DFT results

Task: estimate the r2SCAN result for tetragonal Mg4In (I4/m).
Answer: electronic density of states at the Fermi level N(EF) 0.38 per eV per atom

Task: estimate the r2SCAN result for tetragonal WFe4Al3 (P4/mmm).
Answer: Fe–Al nearest-neighbor distance 2.50 Å and W–Fe nearest-neighbor distance 2.60 Å

Task: estimate the r2SCAN result for cubic Mg3Co3Si8 (F-43m).
Answer: ωp 2.20 eV, √⟨v_F²⟩ 2.56 ×10⁵ m/s and ρ0 × λ 28.3 ×10⁻¹⁶ Ω m²

Task: estimate the r2SCAN result for the complex formed by an O interstitial and an O interstitial in HfZrO4 (Pc) (long-range-ordered alloy).
Answer: binding energy (O_{i}⁰ + O_{i}⁰ ⇌ (O_{i}–O_{i})⁰, positive if bound) 0.15 eV

Q: What does r²SCAN+rVV10 give for the (110) facet of tetragonal AgHg2InS4 (I-42m) (half a plane of Hg2S2 termination above AgInS2, from the bulk band edges)?
A: The surface electron affinity is 5.75 eV.

Q: What does r2SCAN give for C15 NbCo2 (Fd-3m) (+3% biaxial strain in the (001) plane, other dimensions held)?
A: The mean nearest-neighbour distance is 2.524 Å, the minimum distance from Nb to its nearest neighbors is 2.782 Å and the longest Nb bond length in the first coordination shell is 2.948 Å.

Task: estimate the r²SCAN + SOC result for hole-type charge carriers in monoclinic TaSe3 (P21/m) (remark: The undoped crystal's own electrons and holes change the coefficient by 10 μV/K or more up to 10²⁰ per cm³ at 300 K, up to 10²¹ at 600 K and up to 10²¹ at 900 K, and the second set's often at heavier doping and lower temperature too. Those values hang on the overlap, and on giving electrons and holes the same relaxation time. r2SCAN can close a real gap. HSE06 gives these bands no gap).
Answer: maximum power factor divided by relaxation time at 300 K 6.8 ×10¹⁰ W/(m K² s), maximum power factor divided by relaxation time at 600 K 6.3 ×10¹⁰ W/(m K² s) and maximum power factor divided by relaxation time at 900 K 5.3 ×10¹⁰ W/(m K² s)

Q: What does r2SCAN give for orthorhombic Nb2MoO8 (Cmm2) (at 7.5 gigapascals)?
A: The volume per atom is 13.4 Å3/atom.